Calculated properties

Formula; Symmetry; Method; States at the Fermi level per eV per atom of its element (La 5d); States at the Fermi level per eV per atom of its element (La 4f); States at the Fermi level per eV per atom of its element (Cu 3d); States at the Fermi level per eV per atom of its element (Ag 4d)
La3Cu3Ag; C2/m, No. 12; DFT (r2SCAN); 1.21; 0.11; 0.073; 0.042